Simulation summary

Crystal; Symmetry; Method; Result
CsC2O2; C2/m, monoclinic; r²SCAN+rVV10; cell volume V (Z = 4) 355.0 Å³
BeTi(BO3)2; R-3, rhombohedral; DFT (r2SCAN); conventional cell volume (hexagonal axes, Z = 3) 240.3 Å³
Hf18Sn5SbO48; P2, monoclinic; DFT (r2SCAN); "volume of the unit cell 1758 Å³; number of formula units Z 2"
Ca3Mg2Au3; P63/mcm; DFT (r2SCAN); unit cell volume (Z = 2) 382.7 Å³
Cs2Rb(CO3)2; C2/m, monoclinic; DFT (r2SCAN); "volume of the conventional unit cell (22 atoms) 425.0 Å³; volume per atom 19.32 Å³"
BaScS2F; P4/mmm; PET-MAD-S 1.6 (machine-learned potential); "cell volume V 108.6 Å³; number of atoms in the cell 5"
CaAl2SiO6; P21/c, monoclinic; DFT (r2SCAN); "conventional cell volume 421.6 Å³; number of atoms in the cell 40; volume per atom 10.54 Å³"
α-NiMoO4; C2/m; r²SCAN+U+rVV10; volume of the unit cell (Z = 8) 584.6 Å³
Ta2TeSe3; R3m, rhombohedral; optB86b-vdW; unit cell volume (hexagonal axes, 18 atoms) 416.0 Å³
HfZrCo4; F-43m, cubic; TM; "volume of the unit cell 315.1 Å³; number of atoms in the cell 24; volume per atom 13.13 Å³"
Zn2In2NbN5; R-3m; DFT (r2SCAN); conventional cell volume (hexagonal axes, 30 atoms) 361.8 Å³
Ga4NAs3; Pmm2, orthorhombic; DFT (PBEsol); volume of the unit cell (Z = 1) 154.5 Å³
La3YZn3Ga; R3m, rhombohedral; DFT (PBEsol); "cell volume (hexagonal axes) 584.3 Å³; number of formula units Z 3"
BaCaPd2Al4; Amm2, orthorhombic; PET-OMAD-S (machine-learned potential); "volume of the conventional unit cell 350.1 Å³; number of atoms in the cell 16"
La3Si2; P4/mbm, tetragonal; DFT (r2SCAN); volume of the conventional unit cell (10 atoms) 282.8 Å³
HfZrNb2Se8; P2/m, monoclinic; r²SCAN+D3(BJ); unit cell volume (12 atoms) 280.7 Å³
Pb2SSe; I41/amd, tetragonal; B3PW91; "volume of the unit cell 450.9 Å³; number of atoms in the cell 16"
rocksalt barium monosulfide; Fm-3m, cubic; r²SCAN+D3(BJ); "unit cell volume 263.5 Å³; number of formula units Z 4; volume per atom 32.94 Å³"
Rh2In3Te; Fmm2, orthorhombic; DFT (r2SCAN); "unit-cell volume 482.2 Å³; number of atoms in the cell 24"
aluminum orthoniobate; F-43m, cubic; vdW-DF3-opt1; "cell volume V 572.1 Å³; number of atoms in the cell 24; volume per atom 23.84 Å³"
Au7Rh; Fm-3m, cubic; DFT (r2SCAN); volume of the conventional unit cell (32 atoms) 544.6 Å³
ZrSnS2Te2; P-3m1, trigonal; rev-vdW-DF2; "volume of the conventional unit cell 164.0 Å³; number of formula units Z 1"
MgAlBO4; Pnma; r²SCAN+rVV10; cell volume V (28 atoms) 239.7 Å³
silver tetracyanoborate; P-43m, cubic; DFT (r2SCAN); "unit cell volume 188.8 Å³; number of formula units Z 1"